compound, space group, system, theory, remark, result, measured
ordered PbZr₀.₂₅Ti₀.₇₅O₃, I4mm, "(100) facet, Pb₄O₄ termination above ZrTi₃O₈, from the bulk band edges", r²SCAN, -, surface ionization energy 4.87 eV, -
AuPd₃O₆, Cmmm, -, r²SCAN, -, ⟨q_Bader⟩(Pd) 1.28 e; ⟨q_Bader⟩(Au) 1.11 e; ⟨q_Bader⟩(O) -0.83 e, -
Rh₆WSc, P4/mmm, -, r²SCAN, -, ratio of absorption cross-section to particle volume for a small sphere suspended in water at wavelengths of 400 to 700 nm 8.0 μm²/μm³; ratio of absorption cross-section to particle volume for a small sphere suspended in water at wavelengths of 700 to 1350 nm 2.8 μm²/μm³, -
Tl5PSe4Cl2, Amm2, -, r2SCAN+rVV10, -, P–Se nearest-neighbor distance 2.21 Å; Tl–Cl nearest-neighbor distance 3.15 Å; Tl–Se nearest-neighbor distance 3.17 Å, -
LiAcOI2, P4/nmm, -, r2SCAN+rVV10, -, energy above the convex hull 10 meV atom⁻¹; cohesive energy Ec 4.64 eV/atom; D_calc 6.04 g/cc; formation enthalpy with spin-orbit coupling -2.386 eV/atom, -
Ra₂CuMnP₄O₁₄, P1, -, r2SCAN+U, -, ⟨q_Bader⟩(Ra) 1.74 e; ⟨q_Bader⟩(Cu) 1.30 e; ⟨q_Bader⟩(Mn) 1.59 e; ⟨q_Bader⟩(P) 3.86 e; ⟨q_Bader⟩(O) -1.56 e, -
NiNbGe, Pnma, "(012) facet, non-spin-polarized", r²SCAN, -, electron work function 4.40 eV, -
FeLi₆Br₈, I4/mmm, -, r2SCAN+U, -, Fe–Br nearest-neighbor distance 2.65 Å; Li–Br nearest-neighbor distance 2.74 Å, -
HfCuSi, Pnma, -, r²SCAN, -, "number of 5d electrons per hafnium atom in filled states 3.3; hafnium 5d band centre (filled states only, Fermi level at zero) -2.65 eV; number of 3d electrons per copper atom in filled states 9.6; copper 3d band centre (filled states only, Fermi level at zero) -4.07 eV; number of 3p electrons per silicon atom in filled states 3.3; silicon 3p band centre (filled states only, Fermi level at zero) -3.71 eV", -
In₂Li₂SiS₆, Cc, -, PBE+D3, -, ΔHf -0.91 eV/atom, -
Ba2CaZn11, Immm, -, SevenNet-0 (machine-learned potential), -, ω_max(Γ) of the simulation cell 153.3 cm-1, -
gamma′-Fe4N, Pm-3m, -, revPBE+D3, -, spin moment at the Fe site 2.99 μB, "ordered moment = 2.98 μB (E2_1 cubic, for Fe, 1a site)"
Ag₃O, P3̄1m, -, HSE06 + spin-orbit coupling, -, intrinsic conductivity normalised by the relaxation time τ at 300 K 2.8 ×10¹⁸ per Ω m s; intrinsic conductivity normalised by the relaxation time τ at 600 K 8.5 ×10¹⁸ per Ω m s; intrinsic conductivity normalised by the relaxation time τ at 900 K 16 ×10¹⁸ per Ω m s, -
MoTl₄F₇, C2/m, -, r2SCAN+U, -, mean-field ordering temperature 95 K; paramagnetic Curie temperature θp -94 K; total magnon bandwidth W_mag 16 meV; maximum magnon propagation speed 10 km s⁻¹, -
RuSc₂Y, Cmcm, -, r²SCAN, -, μ0M 0.072 T; spin polarization P at the Fermi energy 9 %, -
orthorhombic lanthanum yttrium oxide, Pnma, Laᵢ defect, HSE06, -, charge-state transition level (3+/2+) referenced to the VBM 4.16 eV; charge-state transition level (3+/2+) under the CBM 2.18 eV; charge-state transition level (0/-) referenced to the VBM 4.61 eV; charge-state transition level (0/-) under the CBM 1.72 eV; charge-state transition level (-/3-) referenced to the VBM 5.21 eV; charge-state transition level (-/3-) under the CBM 1.12 eV, -
ordered CuGa₀.₅Al₀.₅Te₂, I4̄2m, calculated at 600 K, r2SCAN+rVV10, -, "κL,a 5.8 W/(m K); b-direction phonon thermal conductivity kph 5.8 W/(m K); lattice thermal conductivity along the c axis 4.7 W/(m K)", -
SrCa3Hf4O12, Pm, "Nb on Hf's site, site 2c at 0.49 0.25 0.96", r2SCAN with HSE06 band edges, further charges may be stable, emission FWHM at 300 K for hole capture in charge state 0 0.72 eV, -
Ba2AgSbO6, I4/m, electrons, r2SCAN + spin-orbit coupling, "The undoped crystal's own electrons and holes change the coefficient by 10 μV/K or more up to 10¹⁸ per cm³ at 600 K and up to 10¹⁹ at 900 K, and the second set's often at heavier doping and lower temperature too. Those values hang on the gap, and on giving electrons and holes the same relaxation time. r2SCAN usually makes a gap too narrow. HSE06 gives these bands a gap of 1.86 eV", highest power factor normalised by the relaxation time at 300 K 34 ×10¹⁰ W/(m K² s); highest power factor normalised by the relaxation time at 600 K 45 ×10¹⁰ W/(m K² s); highest power factor normalised by the relaxation time at 900 K 48 ×10¹⁰ W/(m K² s), -
In-Sn-Zn-O glass (cation ratio In:Sn:Zn = 41:32:27), -, -, r2SCAN+rVV10, a learned potential made the glass; this method failed its lab check; its conductivities tend to be low, κ at 300 K in the Allen-Feldman model 0.789 W/(m K); thermal diffusivity α at 300 K 0.312 mm²/s, -
Pb(OH)Cl, C2/m, -, r2SCAN+rVV10, -, modulus of rigidity 14.8 GPa; elastic modulus 39.4 GPa; Poisson's ratio 0.33; D_calc 6.25 g/cc; bulk modulus 36.9 GPa; universal elastic anisotropy index 0.46, "density = 6.28 g/cm³ (paralaurionite, single crystal, calculated from X-ray cell)"
GaZr₂C, R3m, -, r2SCAN+rVV10, -, "near-Fermi-level density of states (DOS, window half-width ≈ 0.2 eV) 0.312 states/eV per atom; mean Fermi velocity ⟨vF⟩ 5.277 10⁵ m/s", -
Sc₅SbS₄, Immm, -, HSE06, -, calculated SOC-corrected band gap 0.00 eV, -
Zn₂HgTe₃, C2, "Ga_Hg defect, site fraction 1/4", r²SCAN, -, substitutional energy 0.52 eV, -